DFT results

We ran MACE-MPA-0 (machine-learned potential) on baddeleyite-type TiO2 (P21/c) and found that its cell volume V (12 atoms) is 119.7 Å³.

We ran DFT (PBEsol) on tetragonal Ge2SeTe (P4/mmm) and found that its cell volume is 94.57 Å³ and its number of formula units Z is 1.

We ran DFT (r2SCAN) on rhombohedral Al3RhS6 (R3) and found that its volume of the unit cell (hexagonal axes, Z = 3) is 511.5 Å³ and its volume per atom is 17.05 Å³.

We ran PET-OMAD-S (machine-learned potential) on hexagonal Mg3Ir2RhGa3 (P-62m) and found that its volume of the conventional unit cell is 138.1 Å³ and its number of atoms in the cell is 9.

We ran DFT (LDA) on orthorhombic ordered In0.5Ga0.25Al0.25As (Pmm2) and found that its volume of the unit cell (8 atoms) is 198.0 Å³ and its volume per atom is 24.76 Å³.

We ran BEEF-vdW on monoclinic Ag3InGa2Se6 (C2/m) and found that its unit cell volume is 540.0 Å³ and its number of atoms in the cell is 24.

When trigonal Hf2Ni4ZnGa (P312) is calculated with PET-OMat-S (machine-learned potential), the unit cell volume is 345.0 Å³, the number of atoms in the cell is 24 and the volume per atom is 14.37 Å³.

When AlBSb2 (R3m) is calculated with PET-MAD-S 1.6 (machine-learned potential), the unit cell volume (hexagonal axes, 12 atoms) is 283.3 Å³.

We ran DFT (r2SCAN) on orthorhombic Yb4Cu2Sn5 (Pmmn) and found that its volume of the conventional unit cell is 535.7 Å³, its number of formula units Z is 2 and its volume per atom is 24.35 Å³.

We ran HSEsol on orthorhombic Nb2Ru5Ir (Amm2) and found that its cell volume V (Z = 2) is 224.9 Å³ and its volume per atom is 14.05 Å³.

We ran SevenNet-l3i5+D3(BJ) (machine-learned potential) on rhombohedral ordered WSe0.25S1.75 (R3m) and found that its unit cell volume (hexagonal axes, 36 atoms) is 632.6 Å³.

When trigonal ordered CrSe1.5S0.5 (P3m1) is calculated with r2SCAN+rVV10, the conventional cell volume (6 atoms) is 116.9 Å³.

We ran DFT (LDA) on orthorhombic GdFeO3 (Pnma) and found that its unit-cell volume is 200.2 Å³ and its number of atoms in the cell is 20.

We ran r2SCAN+rVV10 on Ba2CdTe3 (Pnma) and found that its cell volume (Z = 4) is 897.1 Å³ and its volume per atom is 37.38 Å³.

When full-Heusler TiFe2Ge is calculated with SG4, the conventional cell volume (16 atoms) is 186.9 Å³.

When Hf2GaC (R-3m) is calculated with DFT (PBEsol), the conventional cell volume (hexagonal axes, Z = 3) is 190.0 Å³.

We ran DFT (r2SCAN) on monoclinic Sc2Ti4Zn3N3 (C2/c) and found that its cell volume V is 651.8 Å³ and its number of atoms in the cell is 48.

When rhombohedral MgZrO3 (R-3) is calculated with DFT (r2SCAN), the volume of the unit cell (hexagonal axes, Z = 6) is 348.3 Å³.

When trigonal Ga5Al3Se5S3 (P3m1) is calculated with PET-OMat-S+D3(BJ) (machine-learned potential), the cell volume V is 372.0 Å³, the number of formula units Z is 1 and the volume per atom is 23.25 Å³.

We ran HSE06+D3 on orthorhombic Cd2ZnTe2Se (Cmc2_1) and found that its cell volume (24 atoms) is 703.2 Å³.

When rhombohedral Tl2ZrI6 (R-3) is calculated with r2SCAN+rVV10, the volume of the conventional unit cell (hexagonal axes, 27 atoms) is 1087 Å³ and the volume per atom is 40.26 Å³.

When antifluorite Rb2O (Fm-3m) is calculated with DFT (PBEsol), the conventional cell volume (12 atoms) is 299.3 Å³.

We ran MACE-MPA-0+D3(BJ) (machine-learned potential) on cubic Cs2NaIrO6 (Fm-3m) and found that its unit cell volume (Z = 4) is 671.3 Å³ and its volume per atom is 16.78 Å³.

When orthorhombic In2GaN3 (Cmc2_1) is calculated with DFT (r2SCAN), the conventional cell volume is 337.5 Å³ and the number of formula units Z is 4.